Compound & Symmetry & Case & Functional & Remark & Result \\
\hline
ScAlN2 & Pmc21 & Al on N's site, site 2a at 0 0.18 0.56 & DD-RSH-CAM & further charges may be stable & (0/-) level relative to the valence band maximum 3.58 eV; (0/-) level's depth below the conduction band minimum 1.12 eV; (-/2-) level relative to the valence band maximum 3.94 eV; (-/2-) level's depth below the conduction band minimum 0.76 eV \\
orthorhombic strontium magnesium silicide SrMgSi & Pnma, No. 62 & Va$_{Sr}$ center & r2SCAN with HSE06 band edges & - & (0/-) level relative to the valence band maximum 0.01 eV; (0/-) level's depth below the conduction band minimum 0.35 eV; (-/2-) level relative to the valence band maximum 0.03 eV; (-/2-) level's depth below the conduction band minimum 0.32 eV \\
tetragonal cesium zinc hydride Cs$_{3}$ZnH$_{5}$ & I4/mcm, No. 140 & Li$_{i}$ center & HSE06 & further charges may be stable & (+/0) level relative to the valence band maximum 3.34 eV; (+/0) level's depth below the conduction band minimum 0.36 eV \\
tetragonal lithium copper oxide LiCuO & I4/mmm, No. 139 & Mg$_{Cu}$ center & r2SCAN with HSE06 band edges & - & (+/0) level relative to the valence band maximum 1.83 eV; (+/0) level's depth below the conduction band minimum 0.46 eV \\
Sr2MgBiSb & Cmc21 & O on Sb's site & HSE06 & - & (+/0) level relative to the valence band maximum 0.78 eV; (+/0) level's depth below the conduction band minimum 0.39 eV; (0/-) level relative to the valence band maximum 1.09 eV; (0/-) level's depth below the conduction band minimum 0.09 eV \\
cinnabar (mercury sulfide) & - & S$_{i}$ center & HSE06 & - & (2+/0) level relative to the valence band maximum 0.76 eV; (2+/0) level's depth below the conduction band minimum 1.54 eV \\
monoclinic scandium gallium nitride ScGa$_{3}$N$_{4}$ & Cm, No. 8 & Va$_{Sc}$ center & HSE06 & further charges may be stable & (-/2-) level relative to the valence band maximum 2.24 eV; (-/2-) level's depth below the conduction band minimum 1.15 eV; (2-/3-) level relative to the valence band maximum 2.47 eV; (2-/3-) level's depth below the conduction band minimum 0.91 eV \\
NaGaO2 & Pna21 & O vacancy, site 4a at 0.04 0.59 0.36 & r2SCAN with HSE06 band edges & further charges may be stable & (2+/0) level relative to the valence band maximum 2.10 eV; (2+/0) level's depth below the conduction band minimum 2.56 eV \\
molybdenite (molybdenum disulfide) & P6$_{3}$/mmc, No. 194 & H$_{i}$–O$_{S}$ center & HSE06 & - & (+/0) level relative to the valence band maximum 1.01 eV; (+/0) level's depth below the conduction band minimum 0.43 eV \\
P2S7 & P21/c & As on S's site, site 4e at 0.4 0.74 0.66 & DD-RSH-CAM & - & (+/0) level relative to the valence band maximum 1.20 eV; (+/0) level's depth below the conduction band minimum 2.50 eV; (0/-) level relative to the valence band maximum 2.44 eV; (0/-) level's depth below the conduction band minimum 1.26 eV \\
ZnGa2SiAs4 & I-42m & Si on Ga's site & r2SCAN with HSE06 band edges & - & (+/0) level relative to the valence band maximum 1.67 eV; (+/0) level's depth below the conduction band minimum 0.01 eV \\
wurtzite gallium nitride & P6$_{3}$mc, No. 186 & Mg$_{Ga}$–C$_{Ga}$ center & HSE06 & - & (+/0) level relative to the valence band maximum 0.94 eV; (+/0) level's depth below the conduction band minimum 2.26 eV \\
CaAl2Si2-type BaCd$_{2}$As$_{2}$ & - & C$_{As}$ center & HSE06 & - & (0/-) level relative to the valence band maximum 0.01 eV; (0/-) level's depth below the conduction band minimum 0.97 eV \\
triclinic silver ditungstate (Ag$_{2}$W$_{2}$O$_{7}$) & P$\bar{1}$, No. 2 & Va$_{O}$ center, on the 2i (0.17, 0.51, 0.7) site & DD-RSH-CAM & further charges may be stable & (2+/0) level relative to the valence band maximum 2.83 eV; (2+/0) level's depth below the conduction band minimum 1.15 eV \\
orthorhombic hafnium oxide (HfO$_{2}$) & Pca2$_{1}$, No. 29 & Ta$_{Hf}$–Mg$_{Hf}$ center & r²SCAN & some electrons of Mg_Hf–Ta_Hf(-5) may be the host's own; Mg_Hf–Ta_Hf(-5) may not be converged & (2-/5-) level relative to the valence band maximum 4.70 eV \\
cubic perovskite strontium metasilicate & - & C$_{O}$ center & HSE06 & further charges may be stable & (4+/0) level relative to the valence band maximum 2.13 eV; (4+/0) level's depth below the conduction band minimum 2.58 eV; (0/-) level relative to the valence band maximum 3.44 eV; (0/-) level's depth below the conduction band minimum 1.28 eV; (-/2-) level relative to the valence band maximum 4.24 eV; (-/2-) level's depth below the conduction band minimum 0.47 eV \\
monoclinic Y$_{2}$OS$_{2}$ & P2$_{1}$/c, No. 14 & N$_{O}$ center & HSE06 & further charges may be stable & (3+/+) level relative to the valence band maximum 0.36 eV; (3+/+) level's depth below the conduction band minimum 3.22 eV; (+/-) level relative to the valence band maximum 0.98 eV; (+/-) level's depth below the conduction band minimum 2.60 eV \\
C10H12CdN4O4 & P-1 & H vacancy, site 2i at 0.32 0.55 0.2 & r2SCAN+rVV10 with HSE06 band edges & - & (+/0) level relative to the valence band maximum 2.36 eV; (+/0) level's depth below the conduction band minimum 2.57 eV; (0/-) level relative to the valence band maximum 2.81 eV; (0/-) level's depth below the conduction band minimum 2.12 eV \\
cubic magnesium zirconium oxide Mg$_{6}$ZrO$_{8}$ & Fm$\bar{3}$m, No. 225 & Li$_{Mg}$ center & DD-RSH-CAM & further charges may be stable; The perfect crystal gains by a distortion that a defect or a carrier set off in another calculation, so it is probably unstable at 0 K, and these numbers are for the undistorted form & (+/0) level relative to the valence band maximum 1.49 eV; (+/0) level's depth below the conduction band minimum 6.64 eV; (0/-) level relative to the valence band maximum 1.95 eV; (0/-) level's depth below the conduction band minimum 6.17 eV \\
tetragonal K$_{2}$Mg$_{2}$AsP & P4mm, No. 99 & C$_{As}$ center & r2SCAN+rVV10 with HSE06 band edges & - & (+/0) level relative to the valence band maximum 0.23 eV; (+/0) level's depth below the conduction band minimum 2.04 eV; (0/-) level relative to the valence band maximum 1.18 eV; (0/-) level's depth below the conduction band minimum 1.09 eV \\
Tl3Cu3Ta2S8 & C2 & S vacancy, site 4c at 0.17 1.0 0.93 & r2SCAN+rVV10 with HSE06 band edges & further charges may be stable & (2+/+) level relative to the valence band maximum 0.48 eV; (2+/+) level's depth below the conduction band minimum 2.14 eV; (+/0) level relative to the valence band maximum 1.05 eV; (+/0) level's depth below the conduction band minimum 1.57 eV; (0/-) level relative to the valence band maximum 2.27 eV; (0/-) level's depth below the conduction band minimum 0.35 eV \\
orthorhombic BaAg$_{2}$GeSe$_{4}$ & I222, No. 23 & Al$_{Ge}$ center & r2SCAN+rVV10 with HSE06 band edges & Its formation energy is below zero at every Fermi level, so either the crystal takes up this defect in bulk, or a competing phase that would limit it isn't listed & (0/-) level relative to the valence band maximum 0.04 eV; (0/-) level's depth below the conduction band minimum 0.89 eV \\
Cl$_6$PtRb$_2$ & Fm$\bar{3}$m & O substitutional on Cl & r2SCAN+rVV10 with HSE06 band edges & - & (0/-) level relative to the valence band maximum 3.07 eV; (0/-) level's depth below the conduction band minimum 0.09 eV \\
alpha-quartz silica & P3$_{2}$21, No. 154 & Va$_{O}$ center & HSE06 & further charges may be stable & (2+/0) level relative to the valence band maximum 2.42 eV; (2+/0) level's depth below the conduction band minimum 5.39 eV \\